First-principles data

Compound, Space group, Functional, Result
EuMn2Ge2, "I4/mmm, #139", r2SCAN, absolute spin polarisation at the Fermi level 32 %
Mg2Zn3O5, "R3m, #160", rigid-ion Morse (force field), min. optical phonon freq. at Γ (imag. as negative) 54.04 cm-1